Calculated properties

DFT (r2SCAN) predicts that rhombohedral BaCaAu4Sn2 (space group R-3m) has a density of states at the Fermi energy including spin-orbit interaction of 0.44 per eV per atom.
DFT (r2SCAN) predicts that monoclinic Sc2Hf3NbN6 (space group C2/m) has a density of states at the Fermi energy including spin-orbit interaction of 0.24 per eV per atom and a binding energy per atom relative to free atoms (SOC included) of 7.03 eV per atom.
r2SCAN+rVV10 predicts that Gd2ZnSb4 (space group P-4m2) has a density of states at the Fermi energy including spin-orbit interaction of 0.31 per eV per atom.
DFT (r2SCAN) gives tetragonal Nb6WMn (space group I4/mmm) a density of states at the Fermi energy including spin-orbit interaction of 1.00 per eV per atom and a binding energy per atom relative to free atoms (SOC included) of 6.08 eV per atom.